Calculated properties

When cesium tantalum niobium oxide (Cs<sub>2</sub>TaNbO<sub>6</sub>) (Fm-3m) is calculated with LAK, the unit cell volume is 574.3 Å³ and the number of atoms in the cell is 40.
When HfZrZn<sub>2</sub> intermetallic (P4mm) is calculated with PBE, the unit cell volume is 74.62 Å³, the number of atoms in the cell is 4 and the volume per atom is 18.65 Å³.
We ran r²SCAN+rVV10 on YBr2 (I4/mmm) and found that its conventional cell volume (Z = 2) is 159.2 Å³ and its volume per atom is 26.54 Å³.
We ran HSE06 on potassium sodium gold oxide (K<sub>2</sub>NaAuO) (P4/mmm) and found that its volume of the unit cell is 130.6 Å³, its number of atoms in the cell is 5 and its volume per atom is 26.12 Å³.
We ran r2SCAN on Ag<sub>2</sub>CuAsS<sub>4</sub> (I-4) and found that its unit-cell volume is 335.7 Å³ and its number of formula units Z is 2.
We ran MACE-MPA-0 (machine-learned potential) on Sc<sub>2</sub>In intermetallic (P6<sub>3</sub>/mmc) and found that its unit cell volume (Z = 2) is 140.0 Å³.
When GaCl<sub>2</sub>F (P-1) is calculated with r²SCAN+rVV10, the unit cell volume (Z = 20) is 1715 Å³.
When niobium tungsten aluminum nitride (NbW<sub>2</sub>AlN<sub>4</sub>) (P3m1) is calculated with LDA, the unit cell volume is 91.66 Å³ and the number of formula units Z is 1.
We ran PBE on face-centered cubic Pt and found that its unit cell volume (4 atoms) is 62.46 Å³.
When cesium cobalt iron oxide (Cs<sub>4</sub>Co<sub>2</sub>Fe<sub>2</sub>O<sub>9</sub>) (C2) is calculated with r²SCAN+rVV10, the unit-cell volume is 699.0 Å³ and the number of atoms in the cell is 34.
When AcBiTe (P4/nmm) is calculated with rev-vdW-DF2, the unit cell volume (6 atoms) is 209.8 Å³ and the volume per atom is 34.96 Å³.
When cadmium bismuth bromide (Cd<sub>3</sub>Bi<sub>2</sub>Br<sub>2</sub>) (P-1) is calculated with r²SCAN+rVV10, the volume of the unit cell (7 atoms) is 221.8 Å³ and the volume per atom is 31.69 Å³.
We ran r²SCAN+SOC on Sr<sub>2</sub>Ca intermetallic (R-3m) and found that its unit cell volume (hexagonal axes) is 468.9 Å³ and its number of atoms in the cell is 9.
We ran PBEsol on MgPtIn intermetallic (F-43m) and found that its cell volume (Z = 4) is 249.7 Å³.
We ran HSE06 on Ti<sub>2</sub>Al intermetallic (I4/mmm) and found that its volume of the conventional unit cell is 98.50 Å³ and its number of formula units Z is 2.
We ran PET-OMat-S (machine-learned potential) on ScAlP2 (P3m1) and found that its unit cell volume (4 atoms) is 94.03 Å³.
We ran r2SCAN on SrBeSiO<sub>4</sub> (P6<sub>3</sub>) and found that its conventional cell volume (14 atoms) is 168.4 Å³ and its volume per atom is 12.03 Å³.
We ran HSE06 on lanthanum hafnium oxide (La<sub>2</sub>HfO<sub>5</sub>) (C2/c) and found that its unit-cell volume (Z = 4) is 485.4 Å³.
We ran SevenNet-0 (machine-learned potential) on scheelite-type ScVO4 (I41/a) and found that its unit cell volume (Z = 4) is 259.9 Å³.
When FeCo6 (C2/m) is calculated with r2SCAN, the cell volume (Z = 2) is 154.8 Å³.
We ran r2SCAN on CaMg<sub>9</sub>Ga<sub>3</sub> intermetallic (C2/m) and found that its volume of the conventional unit cell is 563.2 Å³ and its number of formula units Z is 2.
We ran r2SCAN on W2MoCrN4 (P-6) (remark: doubtful) and found that its unit cell volume (24 atoms) is 232.3 Å³ and its volume per atom is 9.679 Å³.
We ran PBE+U on Li4Mn3O6 (P1) and found that its unit cell volume is 276.6 Å³ and its number of atoms in the cell is 26.
We ran r2SCAN on Mn<sub>2</sub>Cu intermetallic (Immm) and found that its conventional cell volume (Z = 2) is 80.28 Å³ and its volume per atom is 13.38 Å³.
We ran r²SCAN+D3(BJ) on Bi6Te7S (Cm) and found that its cell volume is 939.4 Å³ and its number of formula units Z is 2.
When indium gallium phosphide (InGaP<sub>2</sub>) (Cmmm) is calculated with MACE-MPA-0 (machine-learned potential), the cell volume V (48 atoms) is 1195 Å³ and the volume per atom is 24.89 Å³.
We ran r2SCAN on scandium titanium nitride (Sc<sub>2</sub>TiN) (Immm) and found that its unit cell volume is 135.9 Å³ and its number of atoms in the cell is 8.
We ran PBE on L12 LaSn3 (Pm-3m) and found that its unit cell volume is 111.6 Å³, its number of atoms in the cell is 4 and its volume per atom is 27.89 Å³.
We ran PBE on lanthanum nickel boride (LaNi<sub>3</sub>B<sub>2</sub>) (P6/mmm) and found that its conventional cell volume (Z = 1) is 71.64 Å³.
We ran r2SCAN on protactinium osmium germanide (PaOsGe) (Pnma) and found that its cell volume V (Z = 4) is 224.4 Å³.
We ran r2SCAN on K4GeSi2Te6 (C2) and found that its volume of the unit cell is 910.5 Å³ and its number of formula units Z is 2.
When NiAu<sub>31</sub>Tl<sub>15</sub>PbSb<sub>4</sub>P<sub>28</sub> (Pm) is calculated with r2SCAN, the unit-cell volume is 1797 Å³, the number of formula units Z is 1 and the volume per atom is 22.46 Å³.